{"formula": "DyMg", "sg": "Pm-3m", "xc": "r²SCAN", "SC gap with 4f magnetism ignored [meV]": 0.13, "London penetration depth λL without 4f magnetic moments [nm]": 60, "superconducting ξ with 4f magnetism excluded [nm]": 380, "phonon-enhanced Sommerfeld coefficient [mJ/(K² mol of formula units)]": 9.3, "Fermi-level density of states g(EF) summed over spin [per eV per atom]": 1.30, "intraband plasma frequency Ωp [eV]": 4.1}